First-principles data

FrZnI3 in Cmc21, No. 36 by r2SCAN → volume of the conventional unit cell (Z = 4) 907.6 Å³, volume per atom 45.38 Å³